Calculated properties

Formula & Space group & Case & Theory & Remark & Result & experiment \\
\hline
Y2MnO4(AsO4) & I-4m2 & - & r²SCAN+U & - & mean spins with what they induce (Mn) 2 μB & - \\
BiPdSbO6 & P312 & absolute temperature 300 K & r2SCAN & - & cubic forces at classical thermal displacements percent of harmonic 14; four phonon percent of heat carrying phonons scattering 7; tunnelling percent of conductivity 3 & - \\
CuAu3Ga2Al2Te8 & P-4 & - & r2SCAN & - & net moment 0.00 μB per atom & - \\
KTl2SeF & P21/m & - & r²SCAN+rVV10 & - & energy above hull 87 meV/atom; cohesive energy 3.20 eV/atom; density 6.58 g/cm³; formation energy with spin-orbit coupling -1.312 eV/atom & - \\
LaIrIn4Ga & P4/mmm & - & r2SCAN & - & electrons per atom (filled shells, La 5d) 2.5; band centre from the Fermi level (filled shells, La 5d) -2.48 eV; electrons per atom (filled shells, La 4f) 0.2; band centre from the Fermi level (filled shells, La 4f) -1.27 eV; electrons per atom (filled shells, Ir 5d) 8.1; band centre from the Fermi level (filled shells, Ir 5d) -2.69 eV & - \\
Ba2SiAs3 & Cmce & - & r²SCAN+rVV10 & - & mean Bader basin volume (Ba) 28.1 Å³; mean Bader basin volume (Si) 15.2 Å³; mean Bader basin volume (As) 35.3 Å³ & - \\
Li2CuPdO4 & P2/m & - & r2SCAN & - & computed least direct gap 0.94 eV & - \\
LiEu2Ge3 & Pnnm & - & r2SCAN & - & shear modulus 33.9 GPa; Young's modulus 82.3 GPa; Poisson ratio 0.21; density 6.24 g/cm³; hydrostatic bulk modulus 47.7 GPa; universal anisotropy index 0.34 & - \\
Zn2SiO4 & Cmmm & - & PBE0 & - & computed band gap 4.50 eV & Zn2SiO4 (willemite, R-3): band gap = 5.4 eV \\
α-quartz silica & - & Al(i) diffusion, +3 charge state & RPA+ on HSE06's orbitals & this method missed its lab check & migration barrier (along [0 0 1]) 0.18 eV & - \\
CaAl4O7(100) grown on TiO2(101) (P42/mnm) & - & - & r²SCAN+rVV10 & - & work of separation 1.34 J/m²; shortest distance across 1.85 Å; interface dipole -0.79 eV & - \\
CuIn2PSe2 & I-4m2 & pair of Cu_In and In_Cu antisite defects, charge: 0 & r²SCAN+rVV10 & - & energy to exchange two nearby atoms 0.37 eV & - \\
YPtSiGe & C2/m & 2 + 2 superlattice & r2SCAN & - & density 8.490 g/cm³; mean distance to the nearest neighbour 2.591 Å; lattice constant a 17.12 Å; lattice constant b 4.127 Å; lattice constant c 8.520 Å; β of the conventional cell 90.02 ° & - \\
defect chalcopyrite ZnGa2Se4 & I-4 & - & r2SCAN & - & largest Pockels coefficient 3.85 pm/V; largest n3r 67.2 pm/V; largest n3r over the permittivity along the field 6.89 pm/V & - \\
Th2AsI2 & P-3m1 & - & r²SCAN+rVV10 & - & mean interband ε2 from 800 to 2500 nm 7.7 & - \\
Ga(SO4)F & C2/c & absolute temperature 300 K & r2SCAN & - & median free path (heat carriers) 27 nm; median speed (heat carriers) 3.3 km/s; median lifetime (heat carriers) 6.5 ps & - \\